Calculated properties

Nb3 Ti1 (space group Fm-3m, #225); DFT-PBEsol; unit-cell volume 275.3 Å³; number of atoms in the cell 16